Computed values

Q: What does r2SCAN meta-GGA give for MnNiPdAl (I4̄m2, #119)?
A: The magnetic moment per formula unit is 4.65 μB.

Task: estimate the r2SCAN meta-GGA result for Ga₃AlN₄ (P4̄m2, #115).
Answer: magnetic moment per formula unit 0.00 μB

Q: What does r2SCAN meta-GGA give for Ca3MoO6 (P21/c)?
A: The magnetic moment per formula unit is 0.00 μB.

Task: estimate the GGA-PBEsol result for MnFe2Sn (P4/mmm).
Answer: magnetic moment per formula unit 1.13 μB